Computed values

HSE06 hybrid DFT gives Mg₂ZnV₂O₈ (C2/m, monoclinic) a cell volume V of 286.5 Å³, a number of formula units Z of 2 and a volume per atom of 11.02 Å³.

DFT (PBEsol) gives Pd₉Mg₂Zn (P-3m1, trigonal) a volume of the conventional unit cell (12 atoms) of 175.9 Å³.

r2SCAN meta-GGA predicts that Mn₃Al (Fm-3m, cubic) (remark: not the ground state; doubtful) has a unit cell volume (Z = 4) of 210.7 Å³.

r2SCAN+rVV10 gives CoFeMoO₆ (P-42₁m, tetragonal) a conventional cell volume (18 atoms) of 177.5 Å³ and a volume per atom of 9.860 Å³.

r2SCAN meta-GGA gives Ba₃As₂S₈ (P-3m1, trigonal) a unit cell volume of 351.6 Å³, a number of atoms in the cell of 13 and a volume per atom of 27.05 Å³.

r2SCAN meta-GGA predicts that Ca₂Ag₄Al₃ (Cmce, orthorhombic) has a cell volume V (36 atoms) of 724.7 Å³.

DFT (PBEsol) gives B2 PdCu a unit-cell volume (2 atoms) of 26.01 Å³ and a volume per atom of 13.01 Å³.

PET-OMat-S+D3(BJ) (machine-learned potential) gives CsBiSTe (R3m, rhombohedral) a cell volume (hexagonal axes, Z = 3) of 417.7 Å³.

DFT (PBE) gives KNaPb₇ (P3m1, trigonal) a unit cell volume of 323.0 Å³ and a number of formula units Z of 1.

DFT-LDA gives HfZrSi₂O₈ (I-4m2, tetragonal) a conventional cell volume of 253.8 Å³ and a number of atoms in the cell of 24.

r2SCAN meta-GGA predicts that Nb₁₁Os (Immm, orthorhombic) has a unit cell volume (24 atoms) of 421.4 Å³ and a volume per atom of 17.56 Å³.

r2SCAN meta-GGA gives AlAs a cell volume of 182.9 Å³ and a number of formula units Z of 4.

DFT (PBEsol) predicts that paraelectric hexagonal YMnO₃ has a conventional cell volume of 122.9 Å³ and a number of atoms in the cell of 10.

r2SCAN meta-GGA predicts that PbGeSO₆ (P312, trigonal) has a cell volume V (9 atoms) of 108.1 Å³ and a volume per atom of 12.01 Å³.

DFT (PBEsol) gives IrNi₂InB (P4/mmm, tetragonal) a cell volume (5 atoms) of 62.43 Å³.

DFT-LDA predicts that SnPbSTe (R3m, rhombohedral) has a volume of the unit cell (hexagonal axes) of 421.8 Å³ and a number of atoms in the cell of 12.